First-principles data

wurtzite gallium nitride (space group #186), substitutional B on the Ga site paired with substitutional S on the N site by r2SCAN meta-GGA => lowest energy found at a separation of 3.23 Å relative to the nearest-neighbor pair (charge state +1) 1.09 eV, lowest energy found at a separation of 3.73 Å relative to the nearest-neighbor pair (charge state +1) 0.87 eV, lowest energy found at a separation of 3.74 Å relative to the nearest-neighbor pair (charge state +1) 0.79 eV, lowest energy found at a separation of 4.54 Å relative to the nearest-neighbor pair (charge state +1) 0.65 eV
hafnon (hafnium silicate), substitutional F on the O site paired with substitutional Y on the Hf site by r2SCAN meta-GGA => lowest energy found at a separation of 4.04 Å relative to the nearest-neighbor pair (charge state 0) 0.37 eV, lowest energy found at a separation of 4.24 Å relative to the nearest-neighbor pair (charge state 0) 0.29 eV, lowest energy found at a separation of 4.35 Å relative to the nearest-neighbor pair (charge state 0) 0.34 eV, lowest energy found at a separation of 4.53 Å relative to the nearest-neighbor pair (charge state 0) 0.21 eV, lowest energy found at a separation of 4.89 Å relative to the nearest-neighbor pair (charge state 0) 0.32 eV
4H-silicon carbide, substitutional B on the Si site paired with substitutional P on the C site by r2SCAN meta-GGA (remark: B_Si–P_C(0) can rearrange into a lower defect) => lowest energy found at a separation of 3.61 Å relative to the nearest-neighbor pair (charge state 0) 1.29 eV
bixbyite In2O3 (space group Ia-3), C on O's site next to W on In's site by r2SCAN meta-GGA (remark: a level of C_O–W_In may be missing) => lowest energy found at a separation of 3.83 Å relative to the nearest-neighbor pair (charge state +1) 1.27 eV, lowest energy found at a separation of 4.03 Å relative to the nearest-neighbor pair (charge state +1) 1.67 eV, lowest energy found at a separation of 4.28 Å relative to the nearest-neighbor pair (charge state +1) 1.78 eV, lowest energy found at a separation of 4.3 Å relative to the nearest-neighbor pair (charge state +1) 1.97 eV, lowest energy found at a separation of 4.31 Å relative to the nearest-neighbor pair (charge state +1) 1.40 eV, lowest energy found at a separation of 4.34 Å relative to the nearest-neighbor pair (charge state +1) 1.40 eV
sapphire (alumina), substitutional N on the O site paired with substitutional Zn on the Al site by r2SCAN meta-GGA => lowest energy found at a separation of 3.22 Å relative to the nearest-neighbor pair (charge state -2) -0.26 eV, lowest energy found at a separation of 3.43 Å relative to the nearest-neighbor pair (charge state -2) -0.35 eV, lowest energy found at a separation of 3.56 Å relative to the nearest-neighbor pair (charge state -2) -0.26 eV, lowest energy found at a separation of 3.86 Å relative to the nearest-neighbor pair (charge state -2) -0.16 eV, lowest energy found at a separation of 4.16 Å relative to the nearest-neighbor pair (charge state -2) -0.16 eV, lowest energy found at a separation of 4.33 Å relative to the nearest-neighbor pair (charge state -2) -0.25 eV
ferroelectric orthorhombic hafnium oxide, substitutional Al on the Hf site paired with substitutional F on the O site by r2SCAN meta-GGA => lowest energy found at a separation of 3.26 Å relative to the nearest-neighbor pair (charge state 0) 0.51 eV, lowest energy found at a separation of 3.52 Å relative to the nearest-neighbor pair (charge state 0) 0.30 eV, lowest energy found at a separation of 4.02 Å relative to the nearest-neighbor pair (charge state 0) 0.46 eV, lowest energy found at a separation of 4.34 Å relative to the nearest-neighbor pair (charge state 0) 0.45 eV, lowest energy found at a separation of 4.46 Å relative to the nearest-neighbor pair (charge state 0) 0.34 eV, lowest energy found at a separation of 4.75 Å relative to the nearest-neighbor pair (charge state 0) 0.46 eV
2H-MoS2 (space group P63/mmc), Cl on S's site next to Ti on Mo's site by r2SCAN meta-GGA => lowest energy found at a separation of 3.98 Å relative to the nearest-neighbor pair (charge state -1) 0.56 eV, lowest energy found at a separation of 4.61 Å relative to the nearest-neighbor pair (charge state -1) 0.98 eV, lowest energy found at a separation of 5.08 Å relative to the nearest-neighbor pair (charge state -1) 0.58 eV
monoclinic IGZO (space group #10), substitutional Si on the Ga site paired with substitutional Si on the Ga site, an ordered alloy by r2SCAN meta-GGA => lowest energy found at a separation of 4.51 Å relative to the nearest-neighbor pair (charge state +2) 0.53 eV, lowest energy found at a separation of 4.61 Å relative to the nearest-neighbor pair (charge state +2) 0.41 eV
zinc-blende SiGe, substitutional Sb on the Si site paired with substitutional Sn on the Ge site, an ordered alloy by r2SCAN meta-GGA => lowest energy found at a separation of 4.6 Å relative to the nearest-neighbor pair (charge state +1) 0.00 eV
silicon-I, Al at a substitutional site paired with S at a substitutional site by r2SCAN meta-GGA => lowest energy found at a separation of 3.85 Å relative to the nearest-neighbor pair (charge state +1) 0.95 eV, lowest energy found at a separation of 4.52 Å relative to the nearest-neighbor pair (charge state +1) 1.07 eV, lowest energy found at a separation of 5.45 Å relative to the nearest-neighbor pair (charge state +1) 1.14 eV
diamond-cubic germanium (space group #227), Bi at a substitutional site paired with C at a substitutional site by r2SCAN meta-GGA => lowest energy found at a separation of 4.01 Å relative to the nearest-neighbor pair (charge state +1) 0.00 eV, lowest energy found at a separation of 4.71 Å relative to the nearest-neighbor pair (charge state +1) 0.10 eV, lowest energy found at a separation of 5.68 Å relative to the nearest-neighbor pair (charge state +1) 0.07 eV
wurtzite aluminum nitride, substitutional C on the N site paired with substitutional Hf on the Al site by r2SCAN meta-GGA => lowest energy found at a separation of 3.08 Å relative to the nearest-neighbor pair (charge state 0) -0.22 eV, lowest energy found at a separation of 3.64 Å relative to the nearest-neighbor pair (charge state 0) 0.38 eV, lowest energy found at a separation of 4.37 Å relative to the nearest-neighbor pair (charge state 0) 0.55 eV